At the r²SCAN level, TlLuTe2 in R-3m, rhombohedral shows a shear modulus of 21.8 GPa and a Young's modulus of 54 GPa.